Calculated properties

r2SCAN+rVV10 run on BN [No. 187] finished: root-mean-square displacement of B along one axis at 298 K = 0.080 Å, root-mean-square displacement of N along one axis at 298 K = 0.084 Å
r2SCAN+rVV10 run on C19H19NO [No. 9] finished: N 2p orbital occupancy per atom = 3.6, VBM-referenced center of mass of the occupied N 2p partial DOS = -3.45 eV
r2SCAN+U run on BiVO(PO4) [P-1] finished: average Bader charge of Bi = 1.96 e, average Bader charge of V = 1.59 e, average Bader charge of P = 3.87 e, average Bader charge of O = -1.48 e
HSE06 hybrid DFT run on Sm2O2(CN2) [No. 164], N-site vacancy (remark: further charges may be stable; 4f levels left out) finished: charge-state transition level (+1/0) referenced to the VBM = 4.20 eV, charge-state transition level (+1/0) under the CBM = 0.85 eV, charge-state transition level (0/-1) referenced to the VBM = 4.67 eV, charge-state transition level (0/-1) under the CBM = 0.37 eV, charge-state transition level (-1/-2) referenced to the VBM = 4.82 eV, charge-state transition level (-1/-2) under the CBM = 0.23 eV
r2SCAN meta-GGA run on FrLi3S2 [No. 164] finished: lowest zone-center optical phonon frequency (negative if imaginary) = -36.77 cm^-1, ⟨ε∞⟩ = 2.776, n∞ (orientational average) = 1.666, Δn (ne − no) = -0.047
r2SCAN meta-GGA run on SrV2O5 [Pmmn] finished: net spin moment = 0.00 μB per atom
r2SCAN with HSE06 band edges run on In3GaO6 [Ia-3], interstitial H, in the growth that favours it most finished: formation energy ΔEf with the Fermi level at the center of the bandgap = -0.38 eV
r2SCAN meta-GGA run on MgTi4S8 [No. 12] finished: average Bader charge of Mg = 1.71 e, average Bader charge of Ti = 1.80 e, average Bader charge of S = -1.11 e
r2SCAN with HSE06 band edges run on LiBa2ReN4 [No. 11], N self-interstitial finished: charge-state transition level (+1/0) referenced to the VBM = 1.28 eV, charge-state transition level (+1/0) under the CBM = 1.54 eV, charge-state transition level (0/-1) referenced to the VBM = 2.17 eV, charge-state transition level (0/-1) under the CBM = 0.65 eV
r2SCAN meta-GGA run on cubic MgO2 (remark: without LO-TO splitting) finished: ω_max(Γ) = 909 cm^-1
r2SCAN meta-GGA run on Mg2CdZn3Te6 [No. 156] finished: lowest zone-center optical phonon frequency (negative if imaginary) = 20.51 cm^-1, ⟨ε∞⟩ = 6.637, n∞ (orientational average) = 2.576
PET-OMAD-S (machine-learned potential) run on Ga7NSb6 [I-4m2], on the lattice of Ga7NAs6 finished: lowest zone-center optical phonon frequency (negative if imaginary) = -43.25 cm^-1